At the r2SCAN+rVV10 level, PbSe(111) on a Mg₄Nb₂O₉(0001) substrate shows a work per unit area to separate the interface into two free surfaces of 0.78 J m⁻², a shortest interfacial contact distance of 2.59 Å and an interfacial dipole energy of 0.73 eV. According to DFT-r2SCAN, NiRu3As6P2 (P2/m) has an electronic density of states at the Fermi level N(E_F) of 0.39 per eV per atom. At the r2SCAN+rVV10 level, rhombohedral Nd₇AsBr₁₂ (R3̄) shows a minimum Nd–As interatomic distance of 2.78 Å and a minimum Nd–Br interatomic distance of 2.95 Å. At the LDA (VWN) level, tetragonal Sc₅CoGa₄ (P4/mmm) (-3% (001) biaxial strain, out-of-plane dimension fixed) shows a magnetic moment per atom of 0.05 μ_B/atom. At the DFT-r2SCAN level, tetragonal CaFeSi₃ (I4mm) shows an atomic volume of 16.0 Å3/atom. At the DFT-r2SCAN level, orthorhombic SrCa₂Zn₂ (Cmmm) shows an E_f of -0.19 eV atom⁻¹. According to r2SCAN+rVV10, TiI3Br (P21/m) has a minimum Ti–Br interatomic distance of 2.33 Å and a minimum Ti–I interatomic distance of 2.54 Å. According to r2SCAN+rVV10, Mg2SnBi (P1) has a C_abs/V of a small sphere in water (400–700 nm) of 8.8 μm²/μm³ and a C_abs/V of a small sphere in water (700–1350 nm) of 2.2 μm²/μm³. According to DFT-PBEsol, Nb4Si (P21/m) has a calculated band-gap energy of 0.00 eV. According to DFT-HSE06, a substitutional F impurity at the O site in monoclinic Zn₂As₂O₇ (zinc pyroarsenate) (C2/c) (Wyckoff site 8f, x = 0.05, y = 0.35, z = 0.44) has a (+/−) CTL above the VBM of 2.76 eV and a (+/−) CTL below the CBM of 1.43 eV. According to r2SCAN+rVV10, monoclinic Pt₂IrTe₆ (C2/m) has an electronic density of states at the Fermi level N(E_F) of 0.33 per eV per atom. According to DFT-r2SCAN, monoclinic V₃MoRu (C2/m) has a calculated band-gap energy of 0.00 eV. According to HSE06 with spin–orbit coupling, holes in monoclinic Ba₂Cu₂HfSe₅ (C2/m) has a thermoelectric power at 900 K and a carrier density of 1e+18 cm⁻³ of 86 uV/K, a thermoelectric power at 900 K and a carrier density of 1e+19 cm⁻³ of 412 uV/K, a thermoelectric power at 900 K and a carrier density of 1e+20 cm⁻³ of 257 uV/K and a thermoelectric power at 900 K and a carrier density of 1e+21 cm⁻³ of 115 uV/K. At the r2SCAN with spin–orbit coupling level, Cs2GeO2S (C2/m) shows a magnitude of the valence-band spin splitting of 0.00 meV, a valence-band spin-splitting coefficient α of 0.00 eV Å, a conduction-electron spin splitting of 0.00 meV and a spin-splitting parameter α of the conduction band of 0.00 eV Å. According to DFT-r2SCAN, orthorhombic TbNiGe (Pnma) has an electronic density of states at the Fermi level N(E_F) of 0.59 per eV per atom. At the DFT-HSE06 level, trigonal CsYGeCl₆ (P312) shows a calculated minimum vertical gap between the valence and conduction bands of 5.02 eV and a calculated energy gap including spin-orbit interaction of 4.93 eV. According to r2SCAN+rVV10 with dielectric-dependent hybrid r2SCAN band edges, MgGeP₂(110) grown on CdSiAs₂(110), fit 2 (remark: this method missed its lab check) has a valence band lineup (film measured from the substrate) of -0.54 eV and a conduction band lineup (film measured from the substrate) of 0.19 eV. At the PET-OMat-S (machine-learned potential) level, monoclinic ZrWV₂C₄ (C2/m) shows a G_Hill of 159.0 GPa, a Young's modulus (Voigt–Reuss–Hill average) of 393.3 GPa, a polycrystalline Poisson's ratio ν (Hill average) of 0.237, a longitudinal sound velocity v_l (polycrystalline) of 7.356 km/s, an aggregate shear-wave velocity V_S of 4.321 km/s and a Debye temperature from elastic wave velocities of 654.2 K. According to EAM (force field), triclinic WMo₂ (P1̄) ((010) in-plane biaxial strain of +3%) has a lowest zone-center optical phonon frequency (negative if imaginary) of 110.1 cm⁻¹. At the r2SCAN+U level, Y3Al3Cr2O12 (Ia-3d) (at 300 K) shows a lattice thermal conductivity κ_l in the absence of isotopic disorder of 10 W/mK, an isochoric heat capacity Cv of 2.64 MJ/(m³ K), a heat-capacity-weighted mean anharmonic linewidth relative to frequency (%) of 1.1 and a cubic force at classical thermal amplitudes (% of harmonic) of 13. According to DFT-r2SCAN, orthorhombic SrSnS₃ (Pnma) has a ρ_calc of 4.37 g cm⁻³, an E_hull (compound itself excluded from the hull) of 4 meV/atom and a cohesive energy E_c of 4.06 eV atom⁻¹. According to DFT-r2SCAN, tetragonal Y₂Pt₄P₃ (I4̄m2) has a plasma frequency ω_p of 2.92 eV, an rms band velocity at the Fermi level of 4.61 ×10⁵ m/s, a ρλ of 31.3 ×10⁻¹⁶ Ω m², a smallest principal plasma frequency of 1.10 eV, a maximum plasma frequency of 3.49 eV and a product of bulk resistivity and mean free path (ρ_0λ) along the optimal axis of 22.1 ×10⁻¹⁶ Ω m². According to DFT-HSE06, a random solid solution of ScInN (Sc content 93.8%) (Fm3̄m) has a calculated energy gap including spin-orbit interaction of 1.21 eV, a smallest direct gap among the calculated k-points of 2.34 eV and a calculated band gap bowing parameter of -3.41 eV. At the DFT-r2SCAN level, hexagonal SrPt₄B (P6/mmm) shows a R(450 nm) of 49 %, a R(550 nm) of 57 %, a R(633 nm) of 57 % and a R(650 nm) of 56 %. At the DFT-PBEsol level, the α-TiAu(100) surface (5.0 Å thick layer) shows an E_vac − E_F of 3.97 eV. At the MACE-MPA-0 (machine-learned potential) level, monoclinic ordered Ge₂Se₂.₅S₀.₅ (C2/m) (remark: doubtful: it relaxed to a cell whose proportions differ from the given one's by over 8%) shows a bulk modulus of 28 GPa. At the DFT-HSE06 level, a two-dimensional structure of WMo₂S₆ (+4.5% in-plane biaxial strain) shows a calculated band-gap energy of 1.12 eV. At the r2SCAN+D3(BJ) level, rhombohedral In₃GaSe₂S₂ (R3m) shows an atomic volume of 26.7 Å3/atom. At the HSE06 with spin–orbit coupling level, n-type conduction in orthorhombic CaB₂S₄ (Cccm) shows a thermoelectric power at 900 K and a carrier density of 1e+18 cm⁻³ of -568 uV/K, a thermoelectric power at 900 K and a carrier density of 1e+19 cm⁻³ of -371 uV/K and a thermoelectric power at 900 K and a carrier density of 1e+20 cm⁻³ of -184 uV/K. At the DFT-r2SCAN level, a Ca–N defect pair (Ca_Al–N_O) in sapphire (aluminium oxide) shows a metastable (+/0) CTL above the VBM of 0.74 eV. According to DFT (LDA), monoclinic Pb₆Se₅Te (C2/m) (remark: doubtful) has an electron band mass of 0.12 m_0. According to PET-OMat-S (machine-learned potential), tetragonal TiIrRhIn (I4̄m2) (remark: without LO-TO splitting) has a maximum zone-center phonon frequency (no LO-TO splitting) of 233 cm⁻¹.